Simulation summary

Calculations on C15H15CuNO5 [P21] with HSE yield a calculated band-gap energy of 3.4 eV.
Calculations on La6C2NCl3 [C2/m] with r²SCAN yield a free-carrier plasma energy without interband screening of 3.27 eV, a minimum unscreened plasma energy over polarizations of 1.25 eV, an energy of the lowest plasmon mode of 11.44 eV, a solar absorptance αs (opaque) of 59 %, a luminous transmittance of a 10 nm thick film of 70 % and a spectral width of the hyperbolic regime of 0.55 eV.
Calculations on Co3RuSb8 [P2/m] with r²SCAN yield a mean interband ε″ (800–2500 nm) of 9.4.
With r2SCAN+rVV10, we obtain for the cubic YMg(111)/monoclinic molybdenum ditelluride (001) interface an interfacial work of separation of 1.40 J m-2, a shortest distance across the interface of 2.83 Å and a contact potential of -1.94 eV.